{"formula": "As5Mo6P", "sg": "P-62m, hexagonal", "xc": "SCAN", "cell volume [Å³]": 187.0, "number of atoms in the cell": 12, "volume per atom [Å³]": 15.58}
{"formula": "MoNb3C2N2", "sg": "P3m1", "xc": "r²SCAN+SOC", "unit-cell volume (Z = 1) [Å³]": 87.32}
{"formula": "rhombohedral CsF3Pb", "xc": "LAK", "unit cell volume (hexagonal axes) [Å³]": 667.4, "number of atoms in the cell": 30}
{"formula": "CsFH", "sg": "C2/m, monoclinic", "xc": "r2SCAN meta-GGA", "remark": "doubtful", "conventional cell volume (Z = 4) [Å³]": 282.6, "volume per atom [Å³]": 23.55}
{"formula": "CoGeMg", "sg": "P4/nmm, tetragonal", "xc": "HISS", "cell volume V (Z = 2) [Å³]": 90.15}
{"formula": "InPt2Sc2", "sg": "Immm, orthorhombic", "xc": "r2SCAN meta-GGA", "volume of the unit cell [Å³]": 193.0, "number of formula units Z": 2}
{"formula": "wurtzite AgI", "xc": "vdW-DF2", "unit cell volume (Z = 2) [Å³]": 160.8}
{"formula": "tetragonal MoO2", "xc": "DFT (PBE)", "cell volume V (Z = 2) [Å³]": 69.80, "volume per atom [Å³]": 11.63}
{"formula": "Se", "sg": "P3121, trigonal", "xc": "r2SCAN meta-GGA", "remark": "doubtful: it relaxed to a cell whose proportions differ from the given one's by over 8%", "volume of the conventional unit cell (3 atoms) [Å³]": 86.49, "volume per atom [Å³]": 28.83}
{"formula": "Ba2O6SnTi", "sg": "Amm2, orthorhombic", "xc": "rigid-ion Morse (force field)", "remark": "doubtful", "unit cell volume [Å³]": 268.8, "number of formula units Z": 2}
{"formula": "Ta5W", "sg": "P-3m1, trigonal", "xc": "HSE06 hybrid DFT", "volume of the conventional unit cell [Å³]": 105.9, "number of atoms in the cell": 6}
{"formula": "O8Si3Sn", "sg": "C2/m, monoclinic", "xc": "DFT (PBEsol)", "cell volume [Å³]": 213.5, "number of atoms in the cell": 24}
{"formula": "CoSSn", "sg": "Pmn21, orthorhombic", "xc": "r2SCAN meta-GGA", "volume of the unit cell (6 atoms) [Å³]": 99.90}
{"formula": "Nb", "sg": "Fddd, orthorhombic", "xc": "r²SCAN+SOC", "volume of the conventional unit cell [Å³]": 146.9, "number of atoms in the cell": 8}
{"formula": "wurtzite-derived orthorhombic N2SnZn", "sg": "Pna21, orthorhombic", "xc": "DFT (PBE)", "cell volume (Z = 4) [Å³]": 223.0}
{"formula": "Co3MoRu3Ti", "sg": "P-4m2, tetragonal", "xc": "r²SCAN+rVV10", "volume of the conventional unit cell [Å³]": 100.4, "number of formula units Z": 1}
{"formula": "HgAl2Te2Se2", "sg": "P1", "xc": "DFT (PBEsol)", "volume of the conventional unit cell (7 atoms) [Å³]": 199.8}
{"formula": "Lu2O9Pm4", "sg": "Cm, monoclinic", "xc": "r2SCAN meta-GGA", "volume of the conventional unit cell (30 atoms) [Å³]": 435.6, "volume per atom [Å³]": 14.52}
{"formula": "CdGeN2", "sg": "Pna21, orthorhombic", "xc": "r2SCAN meta-GGA", "unit cell volume (Z = 4) [Å³]": 209.9}
{"formula": "Al2As6Ga3Sc", "sg": "P31m, trigonal", "xc": "GFN1-xTB (tight binding)", "volume of the unit cell (Z = 1) [Å³]": 262.6, "volume per atom [Å³]": 21.89}
{"formula": "Fe3Ni4Pd", "sg": "Pmma, orthorhombic", "xc": "r2SCAN meta-GGA", "unit cell volume (Z = 2) [Å³]": 186.2, "volume per atom [Å³]": 11.64}
{"formula": "Li2ZnMo2N4", "sg": "R-3m", "xc": "DFT (PBEsol)", "volume of the unit cell (hexagonal axes) [Å³]": 246.5, "number of atoms in the cell": 27}
{"formula": "Se3Sn2TeZn2", "sg": "P4/mmm, tetragonal", "xc": "r2SCAN meta-GGA", "cell volume V (8 atoms) [Å³]": 193.8}
{"formula": "In5LaRh", "sg": "P4/mmm, tetragonal", "xc": "HISS+SOC", "unit cell volume [Å³]": 166.6, "number of formula units Z": 1}